Ta8InTe (space group P4/mmm)
functional: r²SCAN+rVV10
total spin moment per formula unit: 0.00 μB

VAs2O6 (space group P-31m)
functional: r²SCAN+U
total spin moment per formula unit: 0.00 μB

Cs2BaF4 (space group Pbam)
functional: r2SCAN
total spin moment per formula unit: 0.00 μB

CaFe4Sb12 (space group Im-3)
functional: PBEsol
total spin moment per formula unit: 1.96 μB

Y3MgN (space group Pm-3m)
functional: r2SCAN
total spin moment per formula unit: 0.00 μB

Fe2Co3Pd3 (space group P-1)
functional: PBEsol
remark: another spin order may be lower
total spin moment per formula unit: 11.77 μB

Ba2As (space group I4/mmm)
functional: r²SCAN+rVV10
total spin moment per formula unit: 0.00 μB

CaCu9Zn4 (space group I4/mcm)
functional: r2SCAN
total spin moment per formula unit: 0.00 μB

K3Mn2Ge2O8 (space group C2)
functional: PBE
total spin moment per formula unit: 9.0 μB

MgNi4O5 (space group R-3m)
functional: r²SCAN+U
total spin moment per formula unit: 0.00 μB

NiAs2O6 (space group P-31m)
functional: r²SCAN+U
total spin moment per formula unit: 0.00 μB

Fe3N2 (space group Pbcm)
functional: r2SCAN
total spin moment per formula unit: 0.00 μB